C6CdCs2FeN6 [Fm-3m] (under 8 GPa) was studied in HSE06+BSE, where its energy of the lowest bright exciton equals 5.147 eV and its refractive index at 589 nm with excitons equals 1.829. Within HSE06+BSE, O8PtSSe [Cm] (-1.6% isotropic strain within the (010) plane) is found to have an energy of the lowest bright exciton of 2.856 eV. Within HSE06+BSE, 2H-BaNiO3 [P63/mmc] (-1% biaxial strain in the (11-20) plane) is found to have an energy of the lowest bright exciton of 2.840 eV.